Simulation summary

At the PET-OMAD-S (machine-learned potential) level, Be2CdZnTe4 (I-4) shows a cell volume V of 418.3 Å³, a number of formula units Z of 2 and a volume per atom of 26.14 Å³.
At the GGA-PBE level, CaNi2Pt (R-3m) shows a conventional cell volume (hexagonal axes, 36 atoms) of 577.8 Å³.
At the r2SCAN+rVV10 level, Al2Se2S (#44) shows a unit cell volume of 238.0 Å³ and a number of formula units Z of 2.
At the SOGGA level, PbGe8Si3 (#156) shows a unit cell volume of 275.4 Å³, a number of formula units Z of 1 and a volume per atom of 22.95 Å³.
According to HSE, Cu2CdSnSe2S2 (C2) has a volume of the unit cell (Z = 2) of 369.9 Å³.
According to HSE, Ni2Cu4Ti2B (#139) has a unit-cell volume (18 atoms) of 217.2 Å³.
According to HSE, CuCo2Ti2 (#127) has a conventional cell volume of 129.3 Å³ and a number of atoms in the cell of 10.
According to HSE, TaNbO4 (P21/c) has a unit cell volume of 279.1 Å³ and a number of atoms in the cell of 24.
At the GGA-PBEsol level, Ba3WN3 (Cmcm) shows a volume of the unit cell of 613.3 Å³, a number of atoms in the cell of 28 and a volume per atom of 21.90 Å³.
According to GGA-PBE, rock-salt YSb (Fm-3m) has a unit cell volume (8 atoms) of 237.6 Å³.
At the GGA-PBEsol level, zinc indium selenide (#227) shows a unit-cell volume of 1373 Å³, a number of atoms in the cell of 56 and a volume per atom of 24.52 Å³.
According to GGA-PBEsol, NaLi2Sb (Fm-3m) has a conventional cell volume of 310.0 Å³ and a number of formula units Z of 4.
According to HSE, PbCu4Au3O12 (Im-3) has a unit cell volume of 416.4 Å³ and a number of atoms in the cell of 40.
According to r²SCAN, Be2Ir3Dy (#191) has a unit-cell volume of 85.98 Å³, a number of formula units Z of 1 and a volume per atom of 14.33 Å³.
At the DFT-LDA level, GaAlSc2N4 (#12) shows a unit-cell volume of 156.8 Å³ and a number of formula units Z of 2.
At the r²SCAN level, V5B2As (I4/mcm) shows a unit cell volume (32 atoms) of 358.7 Å³.
According to PET-OMat-S (machine-learned potential), YTlGeI6 (P312) has a volume of the conventional unit cell of 409.2 Å³, a number of atoms in the cell of 9 and a volume per atom of 45.46 Å³.
At the MS-B86bl level, WAl2 (Cmcm) shows a unit cell volume (Z = 4) of 181.3 Å³ and a volume per atom of 15.11 Å³.
At the HSEsol level, Zn15Mg16BaTe32 (#111) shows a conventional cell volume of 2001 Å³, a number of atoms in the cell of 64 and a volume per atom of 31.26 Å³.
At the MACE-MPA-0 (machine-learned potential) level, ZnPd2La2 (#12) shows a cell volume V (Z = 2) of 233.9 Å³.
According to rVV10, lanthanum bromide (#148) has a unit-cell volume (hexagonal axes, 24 atoms) of 940.1 Å³.
According to r²SCAN, Cu4Ba3Si2 (#12) has a volume of the conventional unit cell (Z = 2) of 435.8 Å³ and a volume per atom of 24.21 Å³.
According to GGA-PBEsol, CuInO (#15) has a volume of the unit cell of 428.1 Å³, a number of atoms in the cell of 24 and a volume per atom of 17.84 Å³.
According to HSE, Ag2MgBa3 (#123) has a unit cell volume of 226.0 Å³ and a number of atoms in the cell of 6.